Simulation summary

## CsAgSiF6 [P312]
r²SCAN results
electron mass (in the ab plane): 0.66 m_e
electron mass (along c): 0.80 m_e

## ScHfP2 [R-3m]
TM results
volume: 17.8 Å³ per atom

## Ta3B4(112) [Immm], terminated by B over TaB
r²SCAN results
tensile surface stress averaged over directions: 4.5 N/m

## Na4Al3Ge3O12Cl [P-43n]
r²SCAN results
electron Frohlich coupling: 2.67
electron polaron binding: 151 meV
electron polaron mass: 0.82 m_e
mean longitudinal polar phonon: 54 meV

## Cs2TiO3 [Cmcm]
r²SCAN shifted to the HSE06 gap results
refractive index at 589 nm (along a): 1.82
refractive index at 589 nm (along b): 1.77
refractive index at 589 nm (along c): 1.73

## AuAg5 [P-62m]
PET-OMat-S (machine-learned potential) results
volume: 17.9 Å³ per atom

## Lu3O [R-3c]
PBEsol results
energy of formation: -1.44 eV per atom

## Ba4IrGa3 [Pmm2]
r²SCAN results
plasma frequency: 2.02 eV
rms Fermi velocity: 2.54 ×10⁵ m/s
resistivity times mean free path: 34.3 ×10⁻¹⁶ Ω m²
lowest plasma frequency: 1.32 eV
highest plasma frequency: 2.57 eV
resistivity times mean free path along best axis: 24.8 ×10⁻¹⁶ Ω m²